At the PBEsol level, Ag2CdZrTe4 in I-42m, No. 121 shows a lowest ω_opt(Γ) (< 0 if imaginary) of 25.70 cm^-1.
At the PBEsol+D3 level, cubic boron monoarsenide in F-43m, No. 216 (-3% uniaxial strain along [001]) shows a lowest ω_opt(Γ) (< 0 if imaginary) of 713.1 cm^-1.
According to r2SCAN, Mg5S4Te in I-4m2 (+2% biaxial strain in the (001) plane, other dimensions held) has a lowest ω_opt(Γ) (< 0 if imaginary) of 57.95 cm^-1, an average electronic part of the relative permittivity of 4.071, a static refractive index n(0) averaged over directions of 2.018 and a birefringence (ne − no) of -0.005.
At the PBEsol level, LaCuSb in I41md, No. 109 shows a lowest ω_opt(Γ) (< 0 if imaginary) of 48.02 cm^-1.
At the PBEsol level, In4AlPAs4 in Imm2, No. 44 (at 1.5 GPa) shows a lowest ω_opt(Γ) (< 0 if imaginary) of 42.03 cm^-1.
According to PBEsol, Ga5AlP2As4 in R3, No. 146 has a lowest ω_opt(Γ) (< 0 if imaginary) of 61.21 cm^-1.
According to LDA, InSnSb in P3m1 has a lowest ω_opt(Γ) (< 0 if imaginary) of 89.92 cm^-1.
At the r2SCAN level, Cu2GaBS4 in I-4 shows a lowest ω_opt(Γ) (< 0 if imaginary) of 89.07 cm^-1.
At the PET-OMAD-S (machine-learned potential) level, Ga3Al2N4P in R3m, No. 160 shows a lowest ω_opt(Γ) (< 0 if imaginary) of 71.50 cm^-1.
According to PET-OMat-S (machine-learned potential), AuIrTe2 in R-3m has a lowest ω_opt(Γ) (< 0 if imaginary) of 56.37 cm^-1.
At the PBEsol level, Ba2Y2O5 in C2/m, No. 12 (-4.5% uniaxial strain along [100], other dimensions held) shows a lowest ω_opt(Γ) (< 0 if imaginary) of 94.33 cm^-1, an average electronic part of the relative permittivity of 4.370 and a static refractive index n(0) averaged over directions of 2.090.
At the PBEsol level, PdIn2 in I4/mcm, No. 140 shows a lowest ω_opt(Γ) (< 0 if imaginary) of 78.32 cm^-1.
According to PBEsol, In3GaP3As in Amm2, No. 38 (+3% biaxial strain in the (001) plane, other dimensions held) has a lowest ω_opt(Γ) (< 0 if imaginary) of 53.93 cm^-1.
At the MACE-MPA-0 (machine-learned potential) level, Ga6N2P3As in P3m1, No. 156 (+2% biaxial strain in the (0001) plane) shows a lowest ω_opt(Γ) (< 0 if imaginary) of 41.00 cm^-1.
According to r2SCAN, PtNi in R-3m, No. 166 (+1% biaxial strain in the (11-20) plane) has a lowest ω_opt(Γ) (< 0 if imaginary) of 123.8 cm^-1.
At the HSE06 level, Ti2CuB2 in Cmmm, No. 65 shows a lowest ω_opt(Γ) (< 0 if imaginary) of 190.2 cm^-1.